## Ni8ZnGe2 in Immm
r²SCAN results
formation energy: -0.2 eV per atom

## Cr2NiRu in I4/mmm
r²SCAN results
formation energy: 0.1 eV per atom

## CaIn2P2 in R-3m
GGA-PBEsol results
formation energy: -0.6 eV per atom

## Hf1.25Sc3.75Ge4 in Pnma, random solid solution
r²SCAN results
formation energy: -0.9 eV per atom